At the r2SCAN level, monoclinic neodymium manganese gallium oxide (Nd2MnGaO6) in P2_1/c (remark: the crystal is unstable) shows a decomposition energy per O2 released of 7.06 eV per molecule.